Computed values

Calculations on As1 Ga1 H1 Rb1 (space group P3m1) with r²SCAN yield a volume of the unit cell of 91.14 Å³ and a number of atoms in the cell of 4.
With r2SCAN+rVV10, we obtain for C6H4CuN4O2 (space group P212121) a volume of the conventional unit cell of 722.8 Å³ and a number of formula units Z of 4.
With LDA, we obtain for Cl2 I1 V1 (space group Cmcm) a volume of the unit cell of 400.6 Å³ and a number of atoms in the cell of 16.
Calculations on Al4P2AsSb (space group P3m1) with PET-OMat-S (machine-learned potential) yield a cell volume (8 atoms) of 189.1 Å³.
With r²SCAN, we obtain for Y5Rh3 (space group P-1) a volume of the unit cell of 388.8 Å³ and a number of formula units Z of 2.
Calculations on Ga5P3As2 (space group C2) with MACE-MPA-0 (machine-learned potential) yield a unit cell volume of 438.3 Å³ and a number of formula units Z of 2.
With rev-vdW-DF2, we obtain for ordered GeSe0.75S0.25 (space group R3m) a volume of the conventional unit cell (hexagonal axes, 24 atoms) of 560.3 Å³.
Calculations on Ag1 Al6 Sn1 (space group P4/mmm) with GAM yield a unit-cell volume of 136.2 Å³ and a number of atoms in the cell of 8.
Calculations on As1 Cu1 Zn1 (space group P63mc) with r²SCAN yield a conventional cell volume of 106.4 Å³ and a number of formula units Z of 2.
Calculations on Mn1 Ni2 Sb2 V1 (space group I-42d) with r2SCAN+rVV10 yield a unit-cell volume of 402.0 Å³, a number of formula units Z of 4 and a volume per atom of 16.75 Å³.
Calculations on body-centered cubic Co with PBE yield a unit cell volume (2 atoms) of 22.24 Å³.
Calculations on Al1 B1 Sb2 (space group P3m1) with PBEsol yield a cell volume V (Z = 1) of 93.26 Å³ and a volume per atom of 23.31 Å³.
Calculations on Ca1 Cu3 Si2 (space group P6/mmm) with PBEsol yield a volume of the unit cell (Z = 1) of 89.59 Å³ and a volume per atom of 14.93 Å³.
With HSE06, we obtain for Ag1 Cu3 S8 Sb4 (space group Pm) a unit cell volume (16 atoms) of 346.6 Å³.
With r²SCAN, we obtain for Ba1 S3 Zn2 (space group Pmmm) a unit cell volume of 134.3 Å³ and a number of formula units Z of 1.
Calculations on Ag6 Sb1 Sn1 (space group P-6m2) with r²SCAN yield a unit cell volume of 153.2 Å³ and a number of formula units Z of 1.